First-principles data

tetragonal AlPSe4 (space group I-4, no. 82) | vdW-DF-C09 | lowest optical phonon at the zone centre (negative if imaginary): 64.10 cm⁻¹
CdCl2-type CdBr2, +1.5% uniaxial strain along [11-20] | PBE+D3(BJ) | lowest optical phonon at the zone centre (negative if imaginary): 75.38 cm⁻¹ | mean lattice thermal conductivity at 300 K: 1.528 W/(m K) | lattice thermal conductivity across the c axis at 300 K: 1.974 W/(m K) | lattice thermal conductivity along the c axis at 300 K: 0.636 W/(m K) | mean lattice thermal conductivity at 300 K with a single isotope of each element: 1.532 W/(m K)
rhombohedral W5Ti3 (space group R32, no. 155) | PET-OMat-S (machine-learned potential) | lowest optical phonon at the zone centre (negative if imaginary): 99.13 cm⁻¹
PbZnSe2 (space group P-4m2), on the lattice of CdZnSe2 | DFT-PBEsol | lowest optical phonon at the zone centre (negative if imaginary): -46.12 cm⁻¹
cubic K3P (space group Fm-3m, no. 225) | DFT-PBEsol | lowest optical phonon at the zone centre (negative if imaginary): 78.41 cm⁻¹
wurtzite ZnS, -0.5% uniaxial strain along [0001] | Stillinger-Weber (force field) | lowest optical phonon at the zone centre (negative if imaginary): 87.14 cm⁻¹
trigonal AgCuSn2 (space group P3m1, no. 156) | DFT-PBEsol | lowest optical phonon at the zone centre (negative if imaginary): 32.00 cm⁻¹
alpha-quartz-type CO2 | DFT-PBE | lowest optical phonon at the zone centre (negative if imaginary): 192.8 cm⁻¹
PdB (space group Pnma) | DFT-PBEsol | lowest optical phonon at the zone centre (negative if imaginary): -137.7 cm⁻¹
cubic AuAgIn (space group F-43m, no. 216) | PET-MAD-S 1.6 (machine-learned potential) | lowest optical phonon at the zone centre (negative if imaginary): 105.5 cm⁻¹
Ta2B (space group P-3m1) | PET-OMat-S (machine-learned potential) | lowest optical phonon at the zone centre (negative if imaginary): 137.7 cm⁻¹
rhombohedral ordered Sc0.5Al0.5N (space group R-3m, no. 166), -1.6% biaxial strain in the (0001) plane | DFT-PBEsol | lowest optical phonon at the zone centre (negative if imaginary): 223.2 cm⁻¹ | mean lattice thermal conductivity at 300 K: 32.80 W/(m K) | lattice thermal conductivity across the c axis at 300 K: 33.49 W/(m K) | lattice thermal conductivity along the c axis at 300 K: 31.42 W/(m K) | mean lattice thermal conductivity at 300 K with a single isotope of each element: 32.81 W/(m K)
B4 ZnO | WC | lowest optical phonon at the zone centre (negative if imaginary): 53.97 cm⁻¹
tetragonal Sb2AlP3 (space group I-4m2, no. 119) | DFT-PBEsol | lowest optical phonon at the zone centre (negative if imaginary): -40.41 cm⁻¹
hcp Ru (space group P63/mmc, no. 194) | DFT (LDA) | lowest optical phonon at the zone centre (negative if imaginary): 199.7 cm⁻¹
orthorhombic HfZrTi2N2 (space group Amm2, no. 38) | PET-OMAD-S (machine-learned potential) | lowest optical phonon at the zone centre (negative if imaginary): 133.9 cm⁻¹